DFT results

r²SCAN+U+rVV10 predicts that K3Ag2FeCl9 (C2/m) has a magnetic moment of 0.27 μB per atom. DFT (r2SCAN) gives Hf2Co2Pt2ZnAl (P-4m2) a magnetic moment of 0.00 μB per atom. DFT (r2SCAN) gives VNi3Pt3 (P63/m) a magnetic moment of 0.29 μB per atom. DFT (r2SCAN) gives Ti3TaZn (C2/m) a magnetic moment of 0.00 μB per atom. DFT (r2SCAN) gives Sc2RhB6 (Pbam) a magnetic moment of 0.00 μB per atom. r²SCANh predicts that Cu2CdO4 (I41/a) has a magnetic moment of 0.00 μB per atom. r²SCAN+rVV10 predicts that CoSc6I10 (P-1) has a magnetic moment of 0.06 μB per atom. PBE0 gives ilmenite-type zinc metatitanate (R-3) a magnetic moment of 0.00 μB per atom. r²SCAN+rVV10 gives Ba2NCl (R-3m) a magnetic moment of 0.00 μB per atom. DFT (r2SCAN) predicts that ZrFe4Al (F-43m) has a magnetic moment of 1.25 μB per atom. DFT (r2SCAN) predicts that Mn2Ni3Al (P-3m1) has a magnetic moment of 1.60 μB per atom. DFT (r2SCAN) gives Cr2Pd6Au (Fmmm) a magnetic moment of 0.00 μB per atom. DFT (r2SCAN) gives Am2ReO5 (I4/m) a magnetic moment of 0.00 μB per atom. r²SCAN+U gives Ba2NiPoO6 (C2/m) a magnetic moment of 0.00 μB per atom. mBEEF gives copper bismuthate (P4/ncc) (remark: not the ground state) a magnetic moment of 0.14 μB per atom. DFT (r2SCAN) gives Cu6Fe2ZrS8 (P-4m2) (remark: not the ground state) a magnetic moment of 0.42 μB per atom. hybrid DFT (HSE06) predicts that MgCoF6 (R-3) has a magnetic moment of 0.00 μB per atom. DFT (r2SCAN) predicts that CaScP (I4/mmm) has a magnetic moment of 0.23 μB per atom. DFT (r2SCAN) gives Eu2ZnGe2OS6 (P-421m) (remark: in its own antiferromagnetic order) a magnetic moment of 0.00 μB per atom. DFT (r2SCAN) gives LaCu2Ga5 (Immm) a magnetic moment of 0.00 μB per atom. r²SCAN+rVV10 gives La3BiSe6 (Pnnm) a magnetic moment of 0.00 μB per atom. DFT (r2SCAN) gives Ni2RhPd (Pmmm) a magnetic moment of 0.77 μB per atom. DFT (r2SCAN) predicts that Fr2CsCuF6 (Fm-3m) has a magnetic moment of 0.20 μB per atom. DFT (r2SCAN) gives KRhNp2S4 (Cmcm) a magnetic moment of 0.00 μB per atom.